Calculated properties

When ZrPd4As2 [P42/mnm] is calculated with r²SCAN, the lightness (L*) is 76, the color coordinate a* is 4, the CIE 1976 b* coordinate is 4 and the CIE 1976 a,b chroma is 5.

When ScTiSi2 [Amm2] is calculated with r²SCAN, the lightness (L*) is 74, the color coordinate a* is -2, the CIE 1976 b* coordinate is 2 and the CIE 1976 a,b chroma is 3.

When Ag<sub>2</sub>Zn [C2/c] is calculated with r²SCAN, the lightness (L*) is 94, the color coordinate a* is 0.00, the CIE 1976 b* coordinate is 5 and the CIE 1976 a,b chroma is 5.

When LaYRhPd [Amm2] is calculated with r²SCAN, the lightness (L*) is 78, the color coordinate a* is 0.00, the CIE 1976 b* coordinate is 4 and the CIE 1976 a,b chroma is 4.